Calculated properties

Y2GeO5 (P21/c) | r2SCAN meta-GGA | K/G 2.51 | longitudinal sound velocity vL 6.08 km/s | speed of sound (transverse waves) 3.10 km/s | vm 3.47 km/s | Debye temperature 435 K | lower limit of lattice thermal conductivity 1.2 W m-1 K-1
NiAgAl (P4mm, #99) | r2SCAN meta-GGA | ΔEf -0.38 eV/atom
BaLa₂Mn₂O₇ (Cmcm, #63) | PBE+U | net magnetization 0.67 μB per atom
SrPd2As2 (I4/mmm), (104) surface | DFT (PBEsol) | E_surf 0.77 J/m²
Ba2CuZnGa2 (P-6m2) | PET-OMAD-S (machine-learned potential) | lowest zone-centre optic mode frequency (negative when imaginary) 50.14 cm-1
BaMgTe₂ (Pnma, #62), Ba-site vacancy (VBa) | r2SCAN+rVV10 with HSE06 band edges (remark: further charges may be stable) | (2+/0) charge transition level above the VBM 0.34 eV | (2+/0) charge transition level below the CBM 1.60 eV | (0/1-) charge transition level above the VBM 0.54 eV | (0/1-) charge transition level below the CBM 1.41 eV | (1-/2-) charge transition level above the VBM 0.72 eV | (1-/2-) charge transition level below the CBM 1.23 eV
K₂MgGeSe₄ (I-42m, #121), under biaxial strain of +3.6% in the (110) plane, other dimensions fixed | DFT-LDA | total energy per atom referenced to zero strain 14.12 meV per atom | direction-averaged in-plane stress σip (positive for tension) 2.289 GPa
FeSi₆₄ (100) (P-43m, #215), outermost layer 7 Si (out of 8 Si), subsurface FeSi₈, from the bulk band edges | r2SCAN meta-GGA | surface ionization potential 4.81 eV